PtP (space group R-3m, no. 166), -1.5% equibiaxial strain in (0001)
functional: optB88-vdW
near-Fermi-level density of states (DOS, window half-width ≈ 0.2 eV): 0.566 states/eV per atom
Fermi velocity averaged over the Fermi surface: 5.806 10⁵ m/s

Ba2NiCu3Si2 (space group P3m1)
functional: r2SCAN+rVV10
near-Fermi-level density of states (DOS, window half-width ≈ 0.2 eV): 0.394 states/eV per atom

NbRh2Cu3Al2 (space group P3m1, no. 156)
functional: HSE
near-Fermi-level density of states (DOS, window half-width ≈ 0.2 eV): 0.311 states/eV per atom

tantalum ditelluride (TaTe2) (space group R3m, no. 160), at 6 GPa
functional: r2SCAN+D3(BJ)
near-Fermi-level density of states (DOS, window half-width ≈ 0.2 eV): 0.779 states/eV per atom
Fermi velocity averaged over the Fermi surface: 3.033 10⁵ m/s
G_Hill: 43.00 GPa
isotropic Young's modulus in the Voigt–Reuss–Hill (VRH) scheme: 108.3 GPa
elastic stiffness constant C11: 154.5 GPa
elastic stiffness constant C12: 52.52 GPa